Simulation summary

Formula & Symmetry & Method & Mean Cu-site bond distance (CN = 2) [Å] \\
\hline
RbCuAg$_2$Se$_2$ & C2/m & HSE06 & 2.285 \\